According to r2SCAN+rVV10, the orthorhombic bismuth(III) selenide (100) surface in Pnma has a valence band maximum below the vacuum level of 5.5 eV.